Calculated properties

Task: estimate the r2SCAN+rVV10 result for Cu2K3Br7 (I4/mmm, no. 139).
Answer: energy of formation -1.2 eV per atom